Compound	Symmetry	System	Theory	Result
Cs₄Na₄PoTe₃	I4mm	-	HSE06	highest zone-center phonon frequency of the computed cell 174.2 cm^-1; energy relative to the composition-weighted average of CsNaPo and CsNaTe in their P4/nmm forms 1.101 meV atom⁻¹
AlGaS₂F₂	Pm	-	r2SCAN+D3(BJ)	highest zone-center phonon frequency of the computed cell 822.4 cm^-1; energy relative to the composition-weighted average of GaSF and AlSF in their P3m1 forms 0.697 meV atom⁻¹
YRu2GeAs	I4mm	-	PET-OMAD-S (machine-learned potential)	highest zone-center phonon frequency of the computed cell 301.2 cm^-1
Sr2ScBiO6	R-3	-	MACE-MPA-0 (machine-learned potential)	highest zone-center phonon frequency of the computed cell 678.2 cm^-1
AlNbO₄ (aluminum orthoniobate)	P2/c	-	r2SCAN	highest zone-center phonon frequency of the computed cell 847.5 cm^-1
BaSrCaB₂O₆	Cm	-	r2SCAN	highest zone-center phonon frequency of the computed cell 1252 cm^-1; energy relative to the composition-weighted average of Ba₂CaB₂O₆ and Sr₂CaB₂O₆ in their C2/m forms 10.11 meV atom⁻¹
NaAuF₄ (sodium tetrafluoroaurate(III))	I4/mcm	-	PBEsol	highest zone-center phonon frequency of the computed cell 572.6 cm^-1
ZnCdO₂	P4̄m2	-	PBEsol	highest zone-center phonon frequency of the computed cell 499.4 cm^-1; energy relative to the composition-weighted average of ZnO and CdO in their F4̄3m forms 20.78 meV atom⁻¹
tetragonal scheelite lutetium orthoniobate	-	-	HSE06	highest zone-center phonon frequency of the computed cell 819.8 cm^-1
ZnCdS₂	P4̄m2	-	r2SCAN+D4	highest zone-center phonon frequency of the computed cell 313.2 cm^-1; energy relative to the composition-weighted average of ZnS and CdS in their F4̄3m forms 17.93 meV atom⁻¹
Ga₄SeSTe₄	P1	-	PBEsol	highest zone-center phonon frequency of the computed cell 359.9 cm^-1; energy relative to the composition-weighted average of Ga₂SeTe₂ and Ga₂STe₂ in their Cc forms 0.634 meV atom⁻¹; reciprocal of the direction-averaged inverse hole effective mass 0.300 m_0
TeO₂ (tellurium(IV) oxide)	Pmc2₁	-	HSE06+D3(BJ)	highest zone-center phonon frequency of the computed cell 825.8 cm^-1
CsCoSe2	C2/m	-	HSE06	highest zone-center phonon frequency of the computed cell 285.0 cm^-1
SiGeCl₄	Pmn2₁	-	rVV10	highest zone-center phonon frequency of the computed cell 572.5 cm^-1; energy relative to the composition-weighted average of SiCl₂ and GeCl₂ in their Pnma forms 4.620 meV atom⁻¹
CoGa₂Se₄	I4̄2m	(001) in-plane biaxial strain of +0.75%	HSE06	highest zone-center phonon frequency of the computed cell 292.2 cm^-1; largest atomic spin magnetic moment 2.589 Bohr magnetons; strain energy 0.742 meV atom⁻¹; average in-plane normal stress (+ tensile, − compressive) 0.623 GPa
wurtzite aluminum monophosphide	P6₃mc	-	r2SCAN	highest zone-center phonon frequency of the computed cell 439.5 cm^-1